tetragonal In₃P₂Sb (space group I4/mmm)
functional: MACE-MPA-0 (machine-learned potential)
K0: 62 GPa

CaSb4Te7 (space group P-3m1), electrons
functional: HSE06 + spin-orbit coupling
Seebeck coefficient S at room temperature and doping concentration 1e+18 cm⁻³: -261 μV K⁻¹
Seebeck coefficient S at room temperature and doping concentration 1e+19 cm⁻³: -88 μV K⁻¹
Seebeck coefficient S at room temperature and doping concentration 1e+20 cm⁻³: -21 μV K⁻¹

tetragonal ordered Ga₀.₅Al₀.₅Sb (space group P4̄m2)
functional: HSE06
HSE06 BTE lattice thermal conductivity κL in the best-conducting direction at room temperature: 47.57 W m⁻¹ K⁻¹

KBiSSe (space group R3m), neutral Se vacancy, 28-atom cell
functional: HSE06
calculated widest DOS gap near the Fermi level EF: 1.620 eV
calculated energy of the lowest unoccupied state relative to the highest occupied state: 1.620 eV

Heusler ScPd₂Sn
functional: r2SCAN
dip position in the reflection spectrum: 470 nm
R_min at the reflectivity dip: 32 %

cubic MnGa₄ (space group Im3̄m)
functional: rVV10
mean atomic volume: 18.0 Å³/atom

orthorhombic LaRu₂PN (space group Cmcm)
functional: r2SCAN
real part of the dielectric function at 633 nm: -2.0
imaginary part of the dielectric function at 633 nm: 22

monoclinic PbFeP₂O₇ (space group P2₁/c)
functional: r2SCAN+U
mean Pb Bader volume: 21.0 Å^3
mean Fe Bader volume: 10.9 Å^3
mean P Bader volume: 2.8 Å^3
mean O Bader volume: 15.2 Å^3